Simulation summary

formula  symmetry  system  theory  result
tetragonal CoNiAg  I4mm  -  LDA  magnetization M 0.75 μ_B/atom
tetragonal La₅RhTe₄  I4/mmm  -  r²SCAN+rVV10  La 5d projected DOS at the Fermi level (states/eV per La atom) 0.82; La 4f projected DOS at the Fermi level (states/eV per La atom) 0.099; Rh 4d projected DOS at the Fermi level (states/eV per Rh atom) 0.22; Te 5s projected DOS at the Fermi level (states/eV per Te atom) 0.002; Te 5p projected DOS at the Fermi level (states/eV per Te atom) 0.049
hP12-WB2  P63/mmc  -  r2SCAN  rms atomic displacement of tungsten per Cartesian direction at 0 K 0.024 angstrom; rms atomic displacement of boron per Cartesian direction at 0 K 0.051 angstrom
monoclinic ScB₃O₆  C2  p-type carriers  HSE06 + spin-orbit coupling  Seebeck coefficient at 600 K and a carrier concentration of 1e+18 cm⁻³ 691 uV/K; Seebeck coefficient at 600 K and a carrier concentration of 1e+19 cm⁻³ 493 uV/K; Seebeck coefficient at 600 K and a carrier concentration of 1e+20 cm⁻³ 297 uV/K; Seebeck coefficient at 600 K and a carrier concentration of 1e+21 cm⁻³ 117 uV/K
tetragonal CaRuAs₂  P4/nmm  -  r2SCAN  hyperbolic bandwidth 1.06 eV; absorptive part ε2 of the interband dielectric function averaged from 800 to 2500 nm 12
tetragonal Al₄As₂PSb  I-4  at the lattice parameters of Ga₄As₂PSb  PBEsol  lowest zone-centre optic mode frequency (negative when imaginary) 85.63 cm^-1
tetragonal AgCd₂AlS₄  I-42m  -  PBEsol  lowest zone-centre optic mode frequency (negative when imaginary) 42.55 cm^-1
monoclinic HfTi₂Ni₂Pd₂As₄  Pm  -  r2SCAN  average Bader volume per Hf atom 13.7 Å^3; average Bader volume per Ti atom 10.4 Å^3; average Bader volume per Ni atom 12.5 Å^3; average Bader volume per Pd atom 18.0 Å^3; average Bader volume per As atom 20.4 Å^3
film of trigonal SiTe₂(01-11) on cubic TiC(100)  -  -  r²SCAN+rVV10  work per unit area to separate the interface into two free surfaces 1.03 J/m^2; shortest nearest-neighbor distance across the interface 1.85 angstrom; contact potential 0.106 eV
trigonal Mo₄S₂SeTe₅  P3m1  neutral molybdenum vacancy (VMo) (site 2 of 4), 36-atom simulation cell  r²SCAN+rVV10  mean radial shift ⟨Δr⟩ of the defect's first neighbours (negative if inward) 0.043 angstrom; largest atomic shift in the host crystal 0.221 angstrom
NiRhPdPt  I-4m2  -  r2SCAN  Ni 3d projected DOS at the Fermi level (states/eV per Ni atom) 1.40; Rh 4d projected DOS at the Fermi level (states/eV per Rh atom) 0.81; Pd 4d projected DOS at the Fermi level (states/eV per Pd atom) 0.63; Pt 5d projected DOS at the Fermi level (states/eV per Pt atom) 0.63
rhombohedral PbSnPoTe  R3m  temperature: 300, bands: hse06, doping: 20  Boltzmann transport at a constant relaxation time (r²SCAN's bands fitted to HSE06's, with spin-orbit coupling)  (S²σ)_max for hole doping (CRTA, τ = 10 fs, T = 300 K) 11.2 μW/(cm K²); peak thermoelectric power factor (PF) for holes along the most favourable axis at 300 K with a constant relaxation time of 10 fs 15.2 μW/(cm K²); best-to-worst-axis S²σ ratio at 300 K, at the hole concentration that maximizes the best-axis S²σ 1.0